{"compound": "alacranite (As8S9)", "system": "gap: G0W0, wavelength: 589, thickness: 500", "method": "r²SCAN+rVV10 with independent particles and G0W0's gap, at 589 nm", "refractive index n at 589 nm (below the direct band gap)": 2.71, "birefringence Δn at 589 nm for a photon energy below the direct gap": 0.099}